Simulation summary

| formula | space group | case | functional | computed height of the onset of absorption above the band gap [eV] | refractive index at 589 nm | birefringence at 589 nm |
|---|---|---|---|---|---|---|
| Ta2O3Br3 | Pmmm | gap: G0W0, wavelength: 589, thickness: 500 | an independent-particle absorption spectrum (r2SCAN, shifted to G0W0's gap) | 0.12 | 2.04 | 0.236 |